DFT results

Formula, Space group, Functional, Remark, Result
perovskite CaSnO3, -, DFT (r2SCAN), -, net magnetic moment per formula unit 0.00 μB
NbSb2, #12, DFT (r2SCAN), -, total spin moment per formula unit 0.00 μB
MnFe5, #38, BEEF-vdW, -, net magnetic moment 0.22 μB/formula unit
LaCuTa2O7Cl, #123, DFT (r2SCAN), -, net moment per formula unit 0.00 μB
Nb3Te4, #176, DFT-PBEsol, -, total spin moment 0.00 μB/formula unit
tetragonal double perovskite Sr2FeNbO6, -, optPBE-vdW, not the ground state, total magnetic moment 2.54 μB per formula unit
Co2Ge, #62, DFT-PBE, -, net magnetic moment per formula unit 0.87 μB
Li5Ni2F12, R3, r²SCAN+U, -, total magnetic moment 3.00 μB per formula unit
Sr2Rh2Br, #194, r²SCAN+rVV10, -, net magnetic moment per formula unit 0.00 μB
SrMn2Sn2O7, #63, DFT (r2SCAN), -, magnetic moment 0.00 μB per formula unit
MnPtSb, #131, DFT-PBEsol, another spin order may be lower, total magnetic moment 4.34 μB per formula unit
Tl7Ni2F11, #44, r²SCAN+U, -, net magnetic moment per formula unit 0.00 μB
Cd(OH)F·H2O, #8, r²SCAN+D4, -, total magnetic moment 0.00 μB/formula unit
CsNaSrI4, #74, DFT (r2SCAN), -, net magnetic moment 0.00 μB per formula unit
GeSi2N4, Pnma, DFT (r2SCAN), -, total spin moment per formula unit 0.00 μB
NiMnTeO6, #149, DFT-PBE, -, total spin moment per formula unit 0.00 μB
CoPd5, #65, r²SCAN-L, "doubtful: the cells may be in different spin or electronic states, so their differences needn't come from the stated change", total magnetic moment per formula unit 3.63 μB
Ti12Tl5C8, #160, DFT (r2SCAN), -, total spin moment per formula unit 0.00 μB
Mg6ScZr5N12, #13, DFT (r2SCAN), -, magnetic moment 0.00 μB/formula unit
PbGe3Te4, Pm-3m, r²SCAN+rVV10, -, total spin moment per formula unit 0.00 μB
TlAgSe2, P-31m, revTPSS, -, magnetic moment 0.00 μB per formula unit
In2SeS, #51, r²SCAN+rVV10, -, total magnetic moment per formula unit 0.00 μB
MgFe2O3, #71, DFT-PBEsol, another spin order may be lower, net magnetic moment per formula unit 8.00 μB
LaFeO3 perovskite, #62, DFT-PBE, not the ground state, total spin moment per formula unit 3.28 μB